[DFT-PBEsol] triclinic Cu10In5B5As2S18 (space group P1, #1), widely separated impurity pair: energy change ΔE on forming the pair from isolated defects = -0.062 eV
[DFT-PBEsol] Pd9PtAl4 (space group P1), middle pair (remark: doubtful: the reference from which the result counts may be unsound): energy change ΔE on forming the pair from isolated defects = 0.004 eV